Computed values

| crystal | space group | functional | electron m* (∥ b) [mₑ] | conduction-band effective mass 17° off the bc-plane normal [mₑ] | electron effective mass at 17° from the c axis [mₑ] |
|---|---|---|---|---|---|
| KMnAlO4 | P2/m | r2SCAN+U | 1.1 | 5.3 | 12 |